PBEsol+DMFT gives Rb3NiO2 (P41212) a largest persistent d-electron local moment in the paramagnet of 1.038 μ_B and a max. instantaneous d moment of 1.194 μ_B.
r2SCAN predicts that Li2Ag2MgCl6 (C2/m, monoclinic) has a conduction-band density-of-states effective mass of 0.44 m₀, a conduction-band effective DOS at 300 K of 7.2e+18 per cm³, a gap to the next-higher conduction band of 1.82 eV, an effective hole mass of 2.5 m₀, a DOS effective mass m*_DOS (holes) of 7.1 m₀ and an effective density of states in the valence band at 300 K of 4.8e+20 per cm³.
r2SCAN gives LiSr3SbO6 (R-3c, rhombohedral) a slope of Eg versus pressure of 66.0 meV/GPa, a calculated derivative of the band gap with respect to ln V of -6.53 eV, a calculated direct band gap deformation potential ∂Eg,dir/∂ln V of -7.16 eV and a B of 98.9 GPa.
r2SCAN predicts that Li3Ta7O19 (P6_3/m, hexagonal) has an in-plane electron effective mass m*ab of 1.1 m₀ and an electron mass parallel to the c-axis of 0.53 m₀.
r2SCAN+rVV10 predicts that Ni in dilute solid solution in Ti3Te4 (C2/m, monoclinic) (remark: it replaces Ti; with a chemical potential of -0.99 eV for the replaced atom) has a solution energy referenced to the solute's elemental chemical potential of 0.59 eV.
r2SCAN+U predicts that EuNb2O6 (Pnma, orthorhombic) has a ⟨μ_spin(Eu)⟩ including induced moments of 6.99 μ_B.
r2SCAN+rVV10 predicts that La4PtPTe2 (P2/m) has a C46 of 9.6 GPa.
r2SCAN+rVV10 gives ordered SrI0.5Cl1.5 (Amm2, orthorhombic) an E_f of -2.61 eV atom⁻¹.
PBEsol predicts that the Co_Zn defect in stannite Cu2ZnSiTe4 (I-42m, tetragonal) (substitution level 1/4) has a substitution energy of 1.36 eV.
r2SCAN predicts that La2AgSn3 (Fmmm, orthorhombic) has an electronic density of states N(EF) with SO coupling of 0.35 per eV per atom.
r2SCAN gives NbPd8Zn2 (C2/m, monoclinic) a real dielectric function ε1(633 nm) of -1.9 and an ε2 at 633 nm of 35.
r2SCAN gives CdIrLi2 (I4/mmm, tetragonal) (remark: doubtful) an average nearest-neighbor distance ⟨dNN⟩ of 2.726 Å and a lattice parameter c of 7.536 Å.
r2SCAN gives Ba3Sr2 (R-3m) a B0 of 9 GPa.
r2SCAN+rVV10 predicts that lanthanum diselenide (LaSe2) (P2_1/c, monoclinic) (T = 300 K) has a phonon thermal conductivity along the a axis of 2.6 W m-1 K-1, a lattice thermal conductivity κl in the b direction of 2.7 W m-1 K-1 and a lattice thermal conductivity along the c axis of 2.4 W m-1 K-1.
HSE06 predicts that the Vac_La defect in LaSb3O9 (Cmcm, orthorhombic) has a (−/3−) charge transition level above the VBM of 1.21 eV and a (−/3−) charge transition level below the CBM of 2.30 eV.
HSE06+D3 gives C7H9N (Fdd2) a maximum first-shell bond length around hydrogen of 1.093 Å.
r2SCAN+DMFT at 600 K with a fixed double counting gives Fe5SiB2 (I4/mcm, tetragonal) a magnetic-ion character at the poorer band edge in DMFT, set to 0 if gapless or if a wide band determines the gap of 0.00 % and an average long-lived magnetic moment of the Fe atoms from DMFT of 0.74 μ_B.
r2SCAN gives uranium arsenide (UAs) (R-3m, rhombohedral) a worst-axis ρ0λ of 32.9 ×10⁻¹⁶ Ω m² and a degree of transport spin polarisation of -27 %.
r2SCAN gives Sc2AlSi (Amm2) an unscreened Drude plasma frequency ħω_p of 3.37 eV, a smallest principal Drude plasma energy ħω_p of 1.90 eV, a lowest-energy plasmon of 15.06 eV, a solar absorptance of an opaque sample of 50 %, a luminous transmittance of a 10 nm thick film of 30 % and a width of the hyperbolic region of 0.00 eV.
r2SCAN+rVV10 predicts that Bi2Al4O9(001) [Pbam]/ZrOS(100) [P2_13], lattice match 3 has an interfacial work of separation of 1.73 J/m², a minimum distance across the interface d_min of 1.85 Å and an interface dipole of 0.438 eV.
r2SCAN+U predicts that Ag3MnO4 (C2/m, monoclinic) has an Ag-4d N(EF) per eV per Ag atom of 0.26, a Mn-3d N(EF) per eV per Mn atom of 0.093 and an O-2p N(EF) per eV per O atom of 0.28.
r2SCAN predicts that Hf3Ru4In (R-3m, rhombohedral) has an electronic density of states N(EF) with SO coupling of 0.47 per eV per atom.
r2SCAN predicts that TiAuGaAl (Pmmm) has an absolute value of eQV_zz/h at the gallium nucleus of 32.6 MHz, a highest nuclear quadrupole resonance frequency of gallium of 16.6 MHz, a main component Vzz of the EFG tensor at Al of 2.20 ×10²¹ V/m², an Al-site field-gradient asymmetry parameter of 0.35, an absolute value of eQV_zz/h at the aluminum nucleus of 7.80 MHz and a highest nuclear quadrupole resonance frequency of aluminum of 2.29 MHz.
r2SCAN predicts that Sr3Mg2In3 (Cmcm, orthorhombic) has a first-neighbor distance r(Mg–In) of 2.94 Å and a first-neighbor distance r(Sr–In) of 3.50 Å.